Crystal	Symmetry	Theory	Volume [Å³/atom]
ordered Ba0.75Sr0.25	Pm-3m, No. 221	DFT-r2SCAN	65.0
Au2NdGe2	I4/mmm, No. 139	DFT-r2SCAN	20.4
Ba4N2ClI	C2/m, No. 12	DFT-r2SCAN	29.8
HgAg2GeTeSe3	Cm, No. 8	r2SCAN+rVV10	27.1